Calculated properties

[mBEEF] Y2Ge2O7 (C2/m): unit cell volume = 310.2 Å³, number of formula units Z = 2, volume per atom = 14.10 Å³
[r²SCAN] CuSi15N32 (R-3): volume of the unit cell (hexagonal axes) = 1060 Å³, number of atoms in the cell = 144
[GGA-PBEsol] La2LuScO6 (P-6m2): cell volume V (10 atoms) = 189.5 Å³, volume per atom = 18.95 Å³
[r²SCAN] Hf3NbZn8 (P3m1): volume of the conventional unit cell = 189.4 Å³, number of formula units Z = 1, volume per atom = 15.78 Å³
[r²SCAN] aluminum arsenate (Pbcn): volume of the unit cell = 208.1 Å³, number of formula units Z = 4
[GGA-PBEsol] LuSnSbO6 (P312): volume of the conventional unit cell = 114.4 Å³, number of formula units Z = 1
[PBE+U] Er4EuRh6Sn18 (F-43m): volume of the conventional unit cell = 2749 Å³, number of formula units Z = 4
[r²SCAN+rVV10] GeAsTe3 (P-31m): conventional cell volume (Z = 2) = 304.6 Å³
[r²SCAN+D3(BJ)] AgSbS2 (Pnma): volume of the conventional unit cell (16 atoms) = 370.8 Å³
[mBEEF] ZrHf2B6 (P6/mmm): volume of the unit cell = 88.55 Å³, number of formula units Z = 1
[MACE-MPA-0 (machine-learned potential)] NiGeAs (F-43m): unit cell volume = 200.7 Å³, number of formula units Z = 4
[r²SCAN+D3(BJ)] BSF (P21/m): unit cell volume = 90.59 Å³, number of formula units Z = 2